DFT results

r2SCAN+rVV10 run on Zn12Hf4Sr2Na [R3m] finished: conventional cell volume (hexagonal axes) = 1162 Å³, number of formula units Z = 3, volume per atom = 20.38 Å³